Q: What does GFN1-xTB (tight binding) give for In<sub>2</sub>AlP<sub>2</sub>As [P3m1]?
A: The volume of the unit cell is 147.6 Å³, the number of formula units Z is 1 and the volume per atom is 24.60 Å³.

Task: estimate the r²SCAN result for RbUO<sub>3</sub> [Pm-3m].
Answer: volume of the unit cell (5 atoms) 81.18 Å³

Q: What does r2SCAN+U give for BaCrP<sub>2</sub>O<sub>7</sub> [P-1]?
A: The volume of the unit cell is 290.6 Å³ and the number of formula units Z is 2.

Q: What does r²SCAN give for Mg<sub>2</sub>Zr [Cmcm]?
A: The volume of the unit cell (Z = 4) is 270.5 Å³ and the volume per atom is 22.54 Å³.

Q: What does r2SCAN+U+rVV10 give for TiSCl [P1]?
A: The volume of the unit cell (Z = 2) is 129.7 Å³ and the volume per atom is 21.61 Å³.

Task: estimate the PET-MAD-S 1.6 (machine-learned potential) result for MoGeO2 [R-3m].
Answer: volume of the unit cell (hexagonal axes) 140.6 Å³ and number of atoms in the cell 12

Task: estimate the GGA-PBEsol result for MnFeCo2 [P4mm] (remark: doubtful).
Answer: volume of the unit cell (Z = 1) 40.98 Å³ and volume per atom 10.24 Å³

Task: estimate the GGA-PBEsol result for Rh<sub>5</sub>Sn [Cmmm].
Answer: volume of the unit cell 173.0 Å³ and number of formula units Z 2

Task: estimate the r²SCAN result for RbLaTiO<sub>4</sub> [I4mm].
Answer: volume of the unit cell (14 atoms) 231.5 Å³

Task: estimate the PET-OMat-S+D3(BJ) (machine-learned potential) result for Ga<sub>3</sub>Se<sub>2</sub>S [Cm].
Answer: volume of the unit cell (24 atoms) 565.3 Å³

Task: estimate the rVV10 result for ZrTiTe<sub>4</sub> [C2/m].
Answer: volume of the unit cell 356.9 Å³ and number of formula units Z 2

Task: estimate the r2SCAN+rVV10 result for K<sub>5</sub>As<sub>4</sub> [P2<sub>1</sub>/c].
Answer: volume of the unit cell 615.4 Å³, number of atoms in the cell 18 and volume per atom 34.19 Å³

Q: What does rVV10 give for In<sub>2</sub>Sc<sub>4</sub>N<sub>3</sub>Sb<sub>3</sub> [P3m1]?
A: The volume of the unit cell is 267.3 Å³ and the number of formula units Z is 1.

Task: estimate the r2SCAN+D3 result for Pb2VO2(SeO3)2Cl [P21].
Answer: volume of the unit cell (28 atoms) 434.6 Å³

Q: What does GGA-PBEsol give for TaNbVN<sub>3</sub> [P-6]?
A: The volume of the unit cell (6 atoms) is 62.81 Å³.

Q: What does HSE06+D3 give for K<sub>4</sub>Li<sub>2</sub>BiSb [Pmma]?
A: The volume of the unit cell (16 atoms) is 532.2 Å³.

Q: What does GGA-PBEsol give for NbW<sub>3</sub>O<sub>8</sub> [Cm]?
A: The volume of the unit cell is 294.8 Å³ and the number of atoms in the cell is 24.

Q: What does HSE give for Cs<sub>3</sub>AgAuCl<sub>2</sub>Br<sub>3</sub> [I4mm]?
A: The volume of the unit cell is 763.5 Å³, the number of atoms in the cell is 20 and the volume per atom is 38.17 Å³.

Q: What does LDA give for SnGe [F-43m]?
A: The volume of the unit cell is 218.0 Å³ and the number of atoms in the cell is 8.

Q: What does GGA-PBEsol give for Zr<sub>3</sub>C<sub>2</sub> [R-3c]?
A: The volume of the unit cell (hexagonal axes, Z = 6) is 452.5 Å³.

Q: What does GGA-PBE give for Al<sub>2</sub>GeSiO<sub>7</sub> [Cm]?
A: The volume of the unit cell is 237.2 Å³ and the number of formula units Z is 2.

Task: estimate the PET-OMat-S+D3(BJ) (machine-learned potential) result for Ga<sub>6</sub>Se<sub>5</sub>S [Cm].
Answer: volume of the unit cell 576.4 Å³ and number of formula units Z 2

Task: estimate the vdW-DF3-opt2 result for BiInO<sub>3</sub> [P-3].
Answer: volume of the unit cell 427.2 Å³, number of atoms in the cell 30 and volume per atom 14.24 Å³

Task: estimate the GGA-PBE result for I [I4/mmm].
Answer: volume of the unit cell 96.40 Å³ and number of atoms in the cell 2